monoclinic As1 Cu1 P1 (P2₁/c, #14) was studied in DFT-r2SCAN, where its Cu-site Vzz equals 4.51 ×10²¹ V/m², its ηQ(Cu) equals 0.54, its size of the Cu NMR quadrupolar coupling CQ equals 24.0 MHz, its highest Cu NQR frequency equals 12.5 MHz, its As-site Vzz equals -23.0 ×10²¹ V/m² and its ηQ(As) equals 0.65.
Within r2SCAN+rVV10, InIr4Te8 (F-43m) is found to have an interband ε2 at 0.5 eV of 6.6, an interband ε2 at 0.75 eV of 13, an interband ε2 at 1 eV of 9.8, an interband ε2 at 1.25 eV of 15, an interband ε2 at 1.5 eV of 15 and an interband ε2 at 2 eV of 12.
orthorhombic Cd1 Cu2 Se2 Si1 Te2 (Fmm2, #42) was studied in GW (G0W0@r2SCAN), where its Z(VBM) equals 0.72 and its spectral weight of the quasiparticle peak at the CBM equals 0.76.
Within r2SCAN+U shifted to the HSE06 gap, monoclinic F5 Fe2 Li1 O1 (Pc, #7) is found to have a n (λ = 589 nm, E at 15° to c) of 1.66, a refractive index nb at 589 nm of 1.75 and a refractive index at 589 nm for light polarized at 42° to a of 1.81.
hexagonal Ag3 Au1 Pt3 (P6₃/m, #176) was studied in DFT-r2SCAN, where its interband ε2 at 0.5 eV equals 97, its interband ε2 at 0.75 eV equals 68, its interband ε2 at 1 eV equals 48, its interband ε2 at 1.25 eV equals 37, its interband ε2 at 1.5 eV equals 27 and its interband ε2 at 2 eV equals 17.
monoclinic Ca2 Na1 O6 Os1 (P2₁, #4) (gap: HSE06, wavelength: 365, period: 100, width: 30, height: 150) was studied in r2SCAN, with independent particles, where its n_film(365 nm) equals 1.83 and its k_film(365 nm) equals 1.77.
Within r2SCAN+rVV10, Ga(010) on C(111) (diamond structure) (remark: this method failed its lab check) is found to have a W_sep of 0.89 J m-2, a Wad (capped at 2γ_metal) of 0.89 J m-2 and a Young's contact angle of 109 deg. As measured, Ga on C (graphite) has a work of adhesion of 0.16 J/m² (1273 K, liquid metal, contact angle).
Within DFT-r2SCAN, monoclinic Ca2 Ga3 Si1 (Cm, #8) is found to have a DOS at EF of 0.34 per eV per atom.
Cl replacing S (Cl_S) (next to 5 Pb and 1 Sn) in monoclinic Pb4 S5 Sn1 (C2/m, #12) (1 in 15) was studied in DFT-PBEsol (remark: doubtful), where its substitution energy E_sub equals -0.6 eV.
orthorhombic Ag4 Lu1 Pd4 Y1 (Amm2, #38) (spin-orbit: if heavy) was studied in the Boltzmann equation for a metal (r2SCAN, scaled by Ziman's formula, with PBEsol's spin-orbit correction), where its phonon-limited resistivity at 77 K from the Ziman formula (r2SCAN, including any spin-orbit correction) equals 1.42 micro-ohm cm.
Within DFT-HSE06, tetragonal Gd1 N1 Sc2 Zn1 (P4/mmm, #123) is found to have a polycrystalline shear wave velocity of 3.378 km/s and a Debye temperature derived from elastic moduli of 418.2 K.
AgAuIn (P4/nmm) was studied in DFT-r2SCAN, where its mean atomic volume equals 19 Å³ per atom.